First-principles data

Q: What does PBEsol+DMFT give for body-centered cubic Ti?
A: The γ$_{el}$ is 7.075 mJ/(mol K²).
In the lab, Ti (P63/mmc) shows a Sommerfeld coefficient of 3.32 mJ/(mol K²) (normal state, critically selected value, low-temperature calorimetry).

Task: estimate the PBEsol+DMFT result for triclinic Cu$_{2}$C$_{3}$S$_{3}$ in P-1.
Answer: γ$_{el}$ 4.704 mJ/(mol K²)

Task: estimate the PBEsol+DMFT result for rhombohedral NbNi$_{4}$ in R-3m.
Answer: γ$_{el}$ 54.10 mJ/(mol K²)

Q: What does PBEsol+DMFT give for TaMoGe2Si2 in Amm2, No. 38?
A: The γ$_{el}$ is 4.116 mJ/(mol K²).

Q: What does PBEsol+DMFT give for D022 VPd$_{3}$ in I4/mmm?
A: The γ$_{el}$ is 16.224 mJ/(mol K²).

Q: What does PBEsol+DMFT give for tetragonal Hf$_{5}$RhIr$_{4}$ in P4/mmm (fixed Hf$_{5}$RhCo$_{4}$ cell)?
A: The γ$_{el}$ is 21.46 mJ/(mol K²).

Q: What does PBEsol+DMFT give for monoclinic NbWSe$_{4}$ in Pm?
A: The γ$_{el}$ is 7.116 mJ/(mol K²).

Q: What does PBEsol+DMFT give for BaRh2GaAs in I4mm (-1% biaxial strain in the (100) plane)?
A: The γ$_{el}$ is 3.530 mJ/(mol K²).

Q: What does PBEsol+DMFT give for Pd2Te in P63/mmc?
A: The γ$_{el}$ is 4.263 mJ/(mol K²).

Task: estimate the PBEsol+DMFT result for hexagonal Zr$_{3}$Co$_{2}$PtAl$_{3}$ in P-62m.
Answer: γ$_{el}$ 14.490 mJ/(mol K²)

Q: What does PBEsol+DMFT give for orthorhombic Co$_{5}$Al$_{7}$ in Amm2?
A: The γ$_{el}$ is 32.90 mJ/(mol K²).

Q: What does PBEsol+DMFT give for tetragonal Hf$_{4}$MnFe$_{3}$ in P4/mmm (under 2 GPa pressure)?
A: The γ$_{el}$ is 19.064 mJ/(mol K²).

Q: What does PBEsol+DMFT give for cubic ScHfIrCo in F-43m (ε$_{biax}$ = -2% in the (110) plane)?
A: The γ$_{el}$ is 13.244 mJ/(mol K²).

Q: What does PBEsol+DMFT give for tetragonal TaPd in P4/nmm?
A: The γ$_{el}$ is 2.300 mJ/(mol K²).

Q: What does PBEsol+DMFT give for cubic Ni$_{7}$Si in Fm-3m (-2.4% uniaxial strain parallel to [111])?
A: The γ$_{el}$ is 62.160 mJ/(mol K²).

Q: What does PBEsol+DMFT give for B2 RhAl in Pm-3m (ε$_{biax}$ = -2% in the (111) plane)?
A: The γ$_{el}$ is 1.122 mJ/(mol K²).

Task: estimate the PBEsol+DMFT result for cubic Pd$_{2}$In in Fd-3m.
Answer: γ$_{el}$ 5.829 mJ/(mol K²)

Task: estimate the PBEsol+DMFT result for monoclinic PdNiGe in P2$_{1}$/m.
Answer: γ$_{el}$ 1.209 mJ/(mol K²)

Q: What does PBEsol+DMFT give for Hf2Nb2In in I4/mmm?
A: The γ$_{el}$ is 9.650 mJ/(mol K²).

Q: What does PBEsol+DMFT give for Ti$_{2}$CSi MAX phase?
A: The γ$_{el}$ is 4.500 mJ/(mol K²).

Q: What does PBEsol+DMFT give for cubic Ti$_{4}$N in Pm-3m?
A: The γ$_{el}$ is 14.255 mJ/(mol K²).

Task: estimate the PBEsol+DMFT result for rhombohedral Gd$_{2}$Rh$_{3}$Al in R-3m.
Answer: γ$_{el}$ 5.874 mJ/(mol K²)

Q: What does PBEsol+DMFT give for orthorhombic ordered Hf$_{1.5}$Ti$_{0.5}$Sn in Fmm2?
A: The γ$_{el}$ is 2.868 mJ/(mol K²).

Q: What does PBEsol+DMFT give for monoclinic ordered TiS$_{0.5}$Se$_{1.5}$ in Pm (-1.5% uniaxial strain parallel to [100])?
A: The γ$_{el}$ is 1.266 mJ/(mol K²).